Simulation summary

DFT-PBEsol gives C15 GdRh2 a total magnetic moment of 7.01 μB per formula unit.

DFT-r2SCAN predicts that Nb3GaC (space group Cmcm, orthorhombic) has a magnetic moment of 0.00 μB per formula unit.

r²SCAN+rVV10 predicts that PbAl6P6Se2S24 (space group P1, triclinic) has a magnetic moment of 0.00 μB/formula unit.

DFT-r2SCAN predicts that FeGe2 (space group Fmmm) has a magnetic moment per formula unit of 0.00 μB.

r²SCAN+rVV10 predicts that RbIn4BrCl4 (space group P4, tetragonal) has a total spin moment of 0.00 μB/formula unit.

DFT-r2SCAN gives Sr2Al2O5 (space group Pbca, orthorhombic) a total magnetic moment of 0.00 μB per formula unit.

r²SCAN+D4 gives Li2Ag4Te3 (space group P-3m1, trigonal) a net magnetic moment of 0.00 μB per formula unit.

DFT-r2SCAN predicts that Mg2TiWN4 (space group I-4m2) has a magnetic moment per formula unit of 0.00 μB.

DFT-r2SCAN predicts that Zn2SiSe4 (space group I-4, tetragonal) has a magnetic moment per formula unit of 0.00 μB.

DFT-r2SCAN gives TiCrN2 (space group P4/mmm) (remark: other calculations of this phase find no net moment) a total spin moment per formula unit of 2.53 μB.

r²SCAN+rVV10 predicts that Rb2S2 (space group P-62m) has a net moment per formula unit of 0.00 μB.

DFT-r2SCAN gives LaYZnAl3 (space group R3m, rhombohedral) a total spin moment of 0.00 μB/formula unit.

r²SCAN+rVV10 predicts that MgZn2S3 (space group Imm2, orthorhombic) has a magnetic moment per formula unit of 0.00 μB.

DFT-r2SCAN gives Ca2Ir3O8 (space group R-3m, rhombohedral) a net moment of 0.99 μB/formula unit.

HSE12s gives FeCo4Zn3 (space group P4/mmm, tetragonal) (remark: another spin order may be lower) a magnetic moment of 11.74 μB per formula unit.

r²SCAN+U predicts that Li2V(PO4)F2 (space group P1) (remark: the magnetic order is undecided) has a magnetic moment per formula unit of 2.0 μB.